{"compound": "ordered AlP₀.₄As₀.₆", "space_group": "Cm", "method": "PET-OMAD-S (machine-learned potential)", "unit cell volume [Å³]": 437.2, "number of atoms in the cell": 20, "volume per atom [Å³]": 21.86}